DFT results

Task: estimate the r²SCAN+DMFT at 600 K with no U on the anions, paramagnetic, from the conductivity under 0.5 eV result for Mg3Ti4N7 in R3 (double counting: following, bands: r2scan, kelvin: 600, wavelength: 5000).
Answer: plasma energy ħω_p from σ_1(ω) below 0.5 eV in dynamical mean-field theory 2.96 eV